{"formula": "monoclinic ZrO2", "sg": "P21/c", "case": "Si on Zr's site next to Si on Zr's site", "xc": "DFT-HSE06", "remark": "a level of Si_Zr–Si_Zr may be missing", "complex binding energy (Fermi level at the host's own trapped hole's level, energy released on pairing) [eV]": 0.34, "complex binding energy (EF = Ev + Eg/2, energy released on pairing) [eV]": 0.77, "complex binding energy (neutral defects, energy released on pairing) [eV]": 0.77}